ZnTe (F-43m), -1.5% biaxial strain in the (001) plane
functional: PET-OMAD-S (machine-learned potential)
energy relative to the unstrained cell: 2.620 meV/atom
mean in-plane stress, positive in tension: -1.009 GPa

cubic TaKI₆ (F-43m, #216)
functional: r2SCAN
formation energy: -0.80 eV per atom

rhombohedral Mn₂Gd₂Cl (R-3m, #166)
functional: PBE
largest atomic moment: 7.10 μB
magnetisation: 1.41 T
size of the spin polarisation at Fermi level: 20 %

orthorhombic lead(II) iodide (Pnma, #62)
functional: r2SCAN+rVV10
change of the mean refractive index with pressure: 90.46 10⁻³ per GPa
largest stress-optic coefficient: 110.5 per TPa
largest acousto-optic figure of merit for longitudinal sound: 436.52 10⁻¹⁵ s³/kg
largest Brillouin figure n⁷p²/ρv: 2911.2 10⁻⁹ m² s/kg